Q: What does r²SCAN+rVV10 give for Nb5Fe (P4/mmm)?
A: The conventional cell volume (Z = 1) is 100.8 Å³.

Task: estimate the DFT-PBE result for FeIr (Pm-3m).
Answer: cell volume (2 atoms) 26.96 Å³

Q: What does DFT-PBEsol give for CdHgTe2 (P3m1)?
A: The unit cell volume is 137.0 Å³ and the number of formula units Z is 1.

Q: What does DFT-HSE06 give for CuZnBS3 (C222_1)?
A: The cell volume (Z = 4) is 383.8 Å³.